hcp ruthenium [P6$_{3}$/mmc] by isotropic Eliashberg theory in r2SCAN => isotropic Eliashberg T$_{c}$ (r2SCAN, SOC-corrected where applicable) 1.4 K
ScZr$_{3}$N$_{3}$ [Cm], spin-orbit: if heavy by isotropic Eliashberg theory in r2SCAN => isotropic Eliashberg T$_{c}$ (r2SCAN, SOC-corrected where applicable) 0.1 K
hcp aluminum [P6$_{3}$/mmc] by isotropic Eliashberg theory in r2SCAN => isotropic Eliashberg T$_{c}$ (r2SCAN, SOC-corrected where applicable) 0.8 K
ScAg5 [P-62m] by isotropic Eliashberg theory in r2SCAN => isotropic Eliashberg T$_{c}$ (r2SCAN, SOC-corrected where applicable) 0.0 K